With r2SCAN+DMFT at 600 K with a fixed double counting, we obtain for Mn2Ge in P6_3/mmc, #194 a minimum of the magnetic-ion character at the VBM and at the CBM (DMFT, 0 if gapless or if the gap is set by a wide band) of 0.00 % and a DMFT average long-lived local moment per Mn atom of 2.90 μB.
With r²SCAN, we obtain for V5Mn4P4 in I4/m, #87 an electric field gradient (EFG) V_zz at manganese nuclei of 1.27 ×10²¹ V/m², an EFG asymmetry (Mn) of 0.48, an unsigned quadrupole coupling constant (QCC) of Mn of 10.2 MHz, a highest Mn NQR frequency of 2.93 MHz, an electric field gradient (EFG) V_zz at phosphorus nuclei of 2.39 ×10²¹ V/m² and an EFG asymmetry (P) of 0.15.